According to HSEsol, CuIn [P6/mmm] has a softest optical mode frequency at q = 0 (negative if unstable) of 52.69 cm⁻¹.
At the DFT (r2SCAN) level, orthorhombic Co-Pt compound CoPt2 [Immm, orthorhombic] shows a softest optical mode frequency at q = 0 (negative if unstable) of 102.9 cm⁻¹.
At the DFT (PBEsol) level, tetragonal Sc-Ni-Hg compound Sc3Ni2Hg [P4/mmm, tetragonal] (on the lattice of Sc3Ni2Zn) shows a softest optical mode frequency at q = 0 (negative if unstable) of 75.40 cm⁻¹.
At the DFT (PBEsol) level, trigonal MgLaNi2P2 (magnesium lanthanum nickel phosphide) [P-3m1, trigonal] (-1.5% biaxial strain in the (11-20) plane, other dimensions held) shows a softest optical mode frequency at q = 0 (negative if unstable) of 126.7 cm⁻¹.
At the PET-OMat-S (machine-learned potential) level, tetragonal Ru-Ni-Ag-Al compound RuNiAgAl2 [I4mm, tetragonal] shows a softest optical mode frequency at q = 0 (negative if unstable) of 98.32 cm⁻¹.
At the DFT (PBEsol) level, tetragonal CaCdGe (calcium cadmium germanide) [P4/nmm, tetragonal] (on the lattice of CaMgGe) shows a softest optical mode frequency at q = 0 (negative if unstable) of 84.24 cm⁻¹.
According to PET-OMAD-S (machine-learned potential), cubic Sc4PSe3 [Pm-3m, cubic] (+2% biaxial strain in the (111) plane) has a softest optical mode frequency at q = 0 (negative if unstable) of 80.38 cm⁻¹.
At the DFT (PBEsol) level, Pb3Sn3SeS5 [Cm] (+1.5% biaxial strain in the (100) plane) shows a softest optical mode frequency at q = 0 (negative if unstable) of 42.78 cm⁻¹.
At the PET-OMAD-S (machine-learned potential) level, monoclinic Au3BiTe4 (gold bismuth telluride) [C2/m, monoclinic] shows a softest optical mode frequency at q = 0 (negative if unstable) of -37.44 cm⁻¹.
At the DFT (PBEsol) level, tetragonal Ti-Nb-V-Bi compound TiNbVBi [I4/mmm, tetragonal] (-1% biaxial strain in the (100) plane) shows a softest optical mode frequency at q = 0 (negative if unstable) of 73.78 cm⁻¹.
At the DFT (PBEsol) level, Sr2ScAuO6 [Fm-3m] shows a softest optical mode frequency at q = 0 (negative if unstable) of -149.3 cm⁻¹, a mean high-frequency relative permittivity of 5.849, a direction-averaged n(0) of 2.418 and a linear birefringence (e-ray index minus o-ray index) of 0.000.
At the SevenNet-l3i5 (machine-learned potential) level, tetragonal Co-Cu-Al compound CoCu3Al [I4mm, tetragonal] (remark: doubtful: it relaxed to a cell whose proportions differ from the given one's by over 8%) shows a softest optical mode frequency at q = 0 (negative if unstable) of 126.2 cm⁻¹.
At the MACE-MPA-0 (machine-learned potential) level, cubic Mn3ZnC (manganese zinc carbide) [Pm-3m, cubic] (+1.2% biaxial strain in the (110) plane) shows a softest optical mode frequency at q = 0 (negative if unstable) of 140.8 cm⁻¹.
At the DFT (PBEsol) level, cubic Ti-Sn compound Ti3Sn [Pm-3m, cubic] (+0.5% uniaxial strain along [111]) shows a softest optical mode frequency at q = 0 (negative if unstable) of 163.5 cm⁻¹.
At the DFT (PBEsol) level, Ni3Al [Fm-3m] shows a softest optical mode frequency at q = 0 (negative if unstable) of 189.1 cm⁻¹.
At the PET-OMat-S (machine-learned potential) level, tetragonal Hf-Ti-Zr-Sn compound HfTiZr4Sn4 [P4/m, tetragonal] shows a softest optical mode frequency at q = 0 (negative if unstable) of 73.13 cm⁻¹.
At the DFT (r2SCAN) level, monoclinic Na2In3Br5 (sodium indium bromide) [C2/m, monoclinic] shows a softest optical mode frequency at q = 0 (negative if unstable) of 32.63 cm⁻¹, a mean high-frequency relative permittivity of 4.534 and a direction-averaged n(0) of 2.129.
According to DFT (PBEsol), tetragonal Zr-V-W compound ZrVW2 [P4/mmm, tetragonal] has a softest optical mode frequency at q = 0 (negative if unstable) of 91.24 cm⁻¹, a 300 K lattice-scattering resistivity in the basal plane of 19.43 μΩ cm, a ρph(300 K) along c of 30.57 μΩ cm, a λ of 0.963 and a mean free path le of conduction electrons at 300 K of 3.048 nm.
At the DFT (r2SCAN) level, InAl3Sb4 [P3m1] (+1% biaxial strain in the (11-20) plane) shows a softest optical mode frequency at q = 0 (negative if unstable) of 35.16 cm⁻¹.
At the hybrid DFT (HSE06) level, orthorhombic Zr-Ni compound ZrNi5 [Cmmm, orthorhombic] (-0.8% uniaxial strain along [010]) shows a softest optical mode frequency at q = 0 (negative if unstable) of 131.4 cm⁻¹.
At the MACE-MPA-0 (machine-learned potential) level, rhombohedral Sr2AgAs (strontium silver arsenide) [R-3m, rhombohedral] shows a softest optical mode frequency at q = 0 (negative if unstable) of 66.71 cm⁻¹.
At the HSEsol level, orthorhombic scandium niobate [Cmc21, orthorhombic] (+1.6% biaxial strain in the (001) plane) shows a softest optical mode frequency at q = 0 (negative if unstable) of -39.23 cm⁻¹.
At the hybrid DFT (HSE06) level, trigonal HfZr2C3 (hafnium zirconium carbide) [P3m1, trigonal] (+1.6% biaxial strain in the (0001) plane, other dimensions held) shows a softest optical mode frequency at q = 0 (negative if unstable) of 83.40 cm⁻¹.
According to DFT (PBEsol), Ni2GaSi [P4/mmm] has a softest optical mode frequency at q = 0 (negative if unstable) of 125.1 cm⁻¹, a 300 K lattice-scattering resistivity in the basal plane of 9.621 μΩ cm, a ρph(300 K) along c of 12.16 μΩ cm, a λ of 0.298 and a mean free path le of conduction electrons at 300 K of 13.32 nm.
According to DFT (PBEsol), monoclinic silicon carbide [Cm, monoclinic] (at 3 GPa) has a softest optical mode frequency at q = 0 (negative if unstable) of 230.2 cm⁻¹.
At the DFT (r2SCAN) level, orthorhombic Ba2PtO4 (barium platinum oxide) [Pbam, orthorhombic] shows a softest optical mode frequency at q = 0 (negative if unstable) of 52.10 cm⁻¹.
According to DFT (PBEsol), orthorhombic Au2SnS2Se [Cmc21, orthorhombic] has a softest optical mode frequency at q = 0 (negative if unstable) of 27.18 cm⁻¹.
According to DFT (PBEsol), tetragonal Ca2AlNbO6 (calcium aluminum niobium oxide) [I4/m, tetragonal] has a softest optical mode frequency at q = 0 (negative if unstable) of -106.0 cm⁻¹, a mean high-frequency relative permittivity of 4.656, a direction-averaged n(0) of 2.158 and a linear birefringence (e-ray index minus o-ray index) of 0.029.
At the hybrid DFT (HSE06) level, trigonal YHf2N3 (yttrium hafnium nitride) [P-3m1, trigonal] (-1% uniaxial strain along [0001]) shows a softest optical mode frequency at q = 0 (negative if unstable) of 105.1 cm⁻¹.
According to hybrid DFT (HSE06), tetragonal Zr-Ru-In compound Zr2RuIn [P4/mmm, tetragonal] (on the lattice of Zr2FeIn) (remark: doubtful: it relaxed to a cell whose proportions differ from the given one's by over 8%) has a softest optical mode frequency at q = 0 (negative if unstable) of 96.90 cm⁻¹.
According to DFT (PBEsol), rhombohedral Pb2AsI [R3m, rhombohedral] has a softest optical mode frequency at q = 0 (negative if unstable) of 51.75 cm⁻¹.
At the PET-MAD-S 1.6 (machine-learned potential) level, TiTaWAl [F-43m] shows a softest optical mode frequency at q = 0 (negative if unstable) of 138.6 cm⁻¹.